Computed values

According to PBE, rock-salt BaSe (Fm-3m) (+1.5% biaxial strain in the (001) plane) has a calculated smallest direct gap of 2.212 eV. When unstrained BaSe (NaCl type, Fm-3m) is measured, the smallest direct gap is 3.66 eV (single crystal, 2 K, direct gap at X point). At the r2SCAN level, Sc4Ru3Cu4Zn7 (P4/mmm) shows a density of 7.50 g/cm³, a cohesive energy of 3.67 eV/atom and a states at Fermi level of 0.38 per eV per atom. According to r2SCAN+rVV10, CaBe₂As₂ (P-3m1) has a volume of 17.5 Å³/atom. According to HSE06, In₄As₃Sb (I-42m) has a calculated smallest direct gap of 0.339 eV. At the PBEsol level, Ca₂PCl (R-3m) shows a mean electron mass of 0.45 m_e. At the PBEsol with the coupling to phonons level, NaY₂Po₃ (P-3m1) shows a Sommerfeld coefficient γ of 5.83 mJ/(mol K²). At the r2SCAN+U level, ZnFeO3 (R3) shows a density of 5.71 g/cm³ and an energy above competing phases of 129 meV/atom. At the PET-MAD-S 1.6 (machine-learned potential) level, GaSc₃N₄ (R-3m) shows a volume of 10.8 Å³/atom. According to PBEsol, rock-salt strontium sulfide (Fm-3m) (-1.5% equibiaxial strain in (001)) (remark: doubtful) has a mean electron mass of 0.39 m_e. According to r2SCAN, SrCa₇Pd₂ (Fm-3m) has a density of 2.58 g/cm³, an energy above competing phases of 40 meV/atom, a cohesive energy of 2.76 eV/atom and a states at Fermi level of 0.55 per eV per atom. According to DD-r2SCANH with spin-orbit coupling, chalcopyrite copper aluminum disulfide (I-42d) has a calculated band gap of 3.45 eV. Experiment gives it a band gap of 3.58 eV (single crystal, A exciton series limit, low temperature, exciton reflectivity). According to LDA, MoTiN₂ (P-6m2) (with the lattice vectors of HfTiN₂) has a density of states within about 0.2 eV of the Fermi level of 0.667 states/eV per atom and a mean Fermi velocity of 3.265 10⁵ m/s. At the r2SCAN level, FeRh₂As (I4/mmm) shows a density of 10.15 g/cm³, an energy above competing phases of 211 meV/atom, a cohesive energy of 4.80 eV/atom and a states at Fermi level of 0.68 per eV per atom. At the PBEsol level, NbAsP (Cm) shows an energy of formation of -0.68 eV/atom. According to PBE, CrB-type niobium monoboride (Cmcm) (under uniaxial strain of +1% in the [010] direction) (remark: without LO-TO splitting) has a top optical phonon of 601 cm-1. According to r2SCAN, BaTiSi3O9 (P-6c2) has a shear modulus of 62 GPa and a Young's modulus of 158 GPa.